Simulation summary

Crystal; Space group; Method; Result
AgPbF4; I4/mcm; r2SCAN shifted to the HSE06 gap; "refractive index n (λ → ∞) 1.89; ε_inf 3.56; real part of the complex refractive index at 589 nm 2.17; long-wavelength Δn 0.109; birefringence at 589 nm 0.145; direct-transition absorption onset at α = 1 × 10⁴ cm⁻¹ 2.17 eV"
NaCl-type barium polonide; -; r2SCAN+rVV10 shifted to the HSE06 gap; "refractive index n (λ → ∞) 2.46; ε_inf 6.06; real part of the complex refractive index at 589 nm 2.75; direct-transition absorption onset at α = 1 × 10⁴ cm⁻¹ 2.54 eV; theoretical blueshift of the absorption onset from the bandgap 0.48 eV; direct-transition absorption onset at α = 10 × 10⁴ cm⁻¹ 2.73 eV"